Simulation summary

With r2SCAN, we obtain for Ag3O (P6322) a magnetic moment of 0.00 μB per formula unit.
With r2SCAN+rVV10, we obtain for tetragonal BaHgF4 (I4/mcm) a magnetic moment of 0.00 μB per formula unit.
Calculations on hexagonal Sr2NiCu (P6_3/mmc) with r2SCAN+rVV10 yield a magnetic moment of 0.00 μB per formula unit.
With BLYP, we obtain for CrZr2NbN4 (C2/m) (remark: another spin order may be lower) a magnetic moment of 2.11 μB per formula unit.
Calculations on tetragonal MgZnPo2 (I-42d) with r2SCAN yield a magnetic moment of 0.00 μB per formula unit.
With B3LYP, we obtain for Fe2GeO4 (Fd-3m) (remark: in its own antiferromagnetic order) a magnetic moment of 0.00 μB per formula unit.
Calculations on rhombohedral BaCaZr2O6 (R32) with r2SCAN yield a magnetic moment of 0.00 μB per formula unit.
Calculations on triclinic VTcCl5F (P1) with r2SCAN+U yield a magnetic moment of 0.00 μB per formula unit.
With r2SCAN, we obtain for monoclinic KAgZrTe3 (P2_1/m) a magnetic moment of 0.00 μB per formula unit.
Calculations on trigonal Pt2SeO5 (P3m1) with r2SCAN+rVV10 yield a magnetic moment of 0.00 μB per formula unit.
With vdW-DF, we obtain for monoclinic BiTi2SbO6 (Cm) (remark: another spin order may be lower) a magnetic moment of 1.40 μB per formula unit.
With r2SCAN, we obtain for monoclinic RbNbO3 (Cc) a magnetic moment of 0.00 μB per formula unit.